r²SCAN predicts that Ca4CuIn3 in P4/mmm has a n(Cu 3d) per atom summed over filled states of 9.9, a centroid of the occupied Cu 3d PDOS (EF = 0) of -2.54 eV, a n(In 5s) per atom summed over filled states of 1.6, a centroid of the occupied In 5s PDOS (EF = 0) of -5.27 eV, a n(In 5p) per atom summed over filled states of 2.8 and a centroid of the occupied In 5p PDOS (EF = 0) of -1.57 eV.